DFT results

We ran r2SCAN on Yb2OsB6 [Pbam] and found that its product of resistivity and electron mean free path along the least favourable axis is 163 ×10⁻¹⁶ Ω m². We ran r2SCAN on Al3CuPd12 [P4/mmm] and found that its product of resistivity and electron mean free path along the least favourable axis is 15.3 ×10⁻¹⁶ Ω m². We ran r2SCAN on MgCoCu [Imma] and found that its product of resistivity and electron mean free path along the least favourable axis is 39.7 ×10⁻¹⁶ Ω m². When La3Si5 [Cmcm] is calculated with r2SCAN, the product of resistivity and electron mean free path along the least favourable axis is 31.0 ×10⁻¹⁶ Ω m². When PdNi5Co2 [Pbam] is calculated with r2SCAN, the product of resistivity and electron mean free path along the least favourable axis is 7.26 ×10⁻¹⁶ Ω m² and the spin polarization of the current is 57 %. We ran r2SCAN on HfZrTi2N4 [P2/m] and found that its product of resistivity and electron mean free path along the least favourable axis is 8.16 ×10⁻¹⁶ Ω m². When Au2Al [Cmc21] is calculated with r2SCAN, the product of resistivity and electron mean free path along the least favourable axis is 30.8 ×10⁻¹⁶ Ω m². We ran r2SCAN on InPtMg2La [I4mm] and found that its product of resistivity and electron mean free path along the least favourable axis is 26.1 ×10⁻¹⁶ Ω m². We ran r2SCAN on WRu7 [P-6m2] and found that its product of resistivity and electron mean free path along the least favourable axis is 8.77 ×10⁻¹⁶ Ω m². We ran r2SCAN on NiZnAl4 [I41/amd] and found that its product of resistivity and electron mean free path along the least favourable axis is 11.3 ×10⁻¹⁶ Ω m². When ordered Ta0.5Nb0.5CuAl [Amm2] is calculated with r2SCAN, the product of resistivity and electron mean free path along the least favourable axis is 36.6 ×10⁻¹⁶ Ω m². When Nb2MnGa3 [R-3m] is calculated with r2SCAN, the product of resistivity and electron mean free path along the least favourable axis is 32.6 ×10⁻¹⁶ Ω m². When Sn3AgPd4Sr2 [P-4m2] is calculated with r2SCAN, the product of resistivity and electron mean free path along the least favourable axis is 26.6 ×10⁻¹⁶ Ω m². When AlW5Nb6 [Immm] is calculated with r2SCAN, the product of resistivity and electron mean free path along the least favourable axis is 13.7 ×10⁻¹⁶ Ω m². When BiGa4In [P6/mmm] is calculated with r2SCAN, the product of resistivity and electron mean free path along the least favourable axis is 14.2 ×10⁻¹⁶ Ω m². We ran r2SCAN+rVV10 on Tl2PuSnSe4 [P2/m] and found that its product of resistivity and electron mean free path along the least favourable axis is 267 ×10⁻¹⁶ Ω m². We ran r2SCAN on HfRuC [P-62m] and found that its product of resistivity and electron mean free path along the least favourable axis is 62.6 ×10⁻¹⁶ Ω m². We ran r2SCAN on La3Cu3Au2 [Cmcm] and found that its product of resistivity and electron mean free path along the least favourable axis is 28.5 ×10⁻¹⁶ Ω m². We ran r2SCAN on ordered Sr0.5Ca0.5GaAl [P-3m1] and found that its product of resistivity and electron mean free path along the least favourable axis is 57.5 ×10⁻¹⁶ Ω m² and its spin polarization of the current is 45 %. When Au2USi2 [P4/nmm] is calculated with r2SCAN, the product of resistivity and electron mean free path along the least favourable axis is 28.2 ×10⁻¹⁶ Ω m². When SrAu2P [I-4m2] is calculated with r2SCAN, the product of resistivity and electron mean free path along the least favourable axis is 24.6 ×10⁻¹⁶ Ω m². When La2Mg3Ni2Ga [Cm] is calculated with r2SCAN, the product of resistivity and electron mean free path along the least favourable axis is 49.9 ×10⁻¹⁶ Ω m². We ran r2SCAN on Pd4Al3Si [R3] and found that its product of resistivity and electron mean free path along the least favourable axis is 19.2 ×10⁻¹⁶ Ω m². We ran r2SCAN on Zn2Mg5Ca [Immm] and found that its product of resistivity and electron mean free path along the least favourable axis is 16.1 ×10⁻¹⁶ Ω m². When Mg9Ca2Sr [R-3m] is calculated with r2SCAN, the product of resistivity and electron mean free path along the least favourable axis is 17.0 ×10⁻¹⁶ Ω m². When Ir2Ta5Ti [P-4m2] is calculated with r2SCAN, the product of resistivity and electron mean free path along the least favourable axis is 16.5 ×10⁻¹⁶ Ω m². When SnMgPr [I4/mmm] is calculated with r2SCAN, the product of resistivity and electron mean free path along the least favourable axis is 46.2 ×10⁻¹⁶ Ω m². When Au2MgBa5 [I4/mcm] is calculated with r2SCAN, the product of resistivity and electron mean free path along the least favourable axis is 53.2 ×10⁻¹⁶ Ω m² and the spin polarization of the current is 36 %. We ran r2SCAN on NaBi6O20As4 [P-1] and found that its product of resistivity and electron mean free path along the least favourable axis is 224 ×10⁻¹⁶ Ω m² and its spin polarization of the current is -92 %. When AlZn4Zr5 [P4/mmm] is calculated with r2SCAN, the product of resistivity and electron mean free path along the least favourable axis is 49.5 ×10⁻¹⁶ Ω m². We ran r2SCAN on PtRhNiCo [I-4m2] and found that its product of resistivity and electron mean free path along the least favourable axis is 7.29 ×10⁻¹⁶ Ω m² and its spin polarization of the current is 19 %. When InAu6Li [P-6m2] is calculated with r2SCAN, the product of resistivity and electron mean free path along the least favourable axis is 13.0 ×10⁻¹⁶ Ω m².